According to DFT (r2SCAN), GaGeO6As in C2 has an ε_∞ (r2SCAN) of 2.85.
At the DFT (r2SCAN) level, Be2B2PN5 in C2 shows an ε_∞ (r2SCAN) of 4.51.
At the DFT (r2SCAN) level, ScBiO4 in P2/c shows an ε_∞ (r2SCAN) of 5.40.
According to DFT (r2SCAN), MoWS4 in P-6m2 has an ε_∞ (r2SCAN) of 11.19.
According to DFT (r2SCAN), Ag2SrSiS4 in I222 has an ε_∞ (r2SCAN) of 5.84.
At the DFT (r2SCAN) level, Cd4TeS3 in I-42m shows an ε_∞ (r2SCAN) of 6.08.
At the DFT (r2SCAN) level, Ga2CuAgSe4 in I-4 shows an ε_∞ (r2SCAN) of 8.94.
At the DFT (r2SCAN) level, InCuSiS4 in I-4 shows an ε_∞ (r2SCAN) of 6.22.
According to DFT (r2SCAN), In2GeS in I-42d has an ε_∞ (r2SCAN) of 11.93.
At the DFT (r2SCAN) level, SnHfO4 in Pmmm shows an ε_∞ (r2SCAN) of 4.22.
At the DFT (r2SCAN) level, Ga2SbP in I-42d shows an ε_∞ (r2SCAN) of 12.23.
At the DFT (r2SCAN) level, Ga2Ag2TeSe3 in C2 shows an ε_∞ (r2SCAN) of 8.32.
According to DFT (r2SCAN), ScBiO3 in R3c has an ε_∞ (r2SCAN) of 5.43.
At the DFT (r2SCAN) level, calcium ferrite-type Al2MgO4 shows an ε_∞ (r2SCAN) of 3.09. Measurements on Al2MgO4 (Fd-3m) find an electronic permittivity of 3 (square of refractive index).